Calculated properties

Q: What does PET-OMat-S+D3(BJ) (machine-learned potential) give for monoclinic HfSnCl₈ (P2)?
A: The unit cell volume (Z = 1) is 275.5 Å³ and the volume per atom is 27.55 Å³.

Task: estimate the PBEsol result for Mg4RuRh6P6 (Im-3m).
Answer: cell volume (Z = 2) 472.6 Å³ and volume per atom 13.90 Å³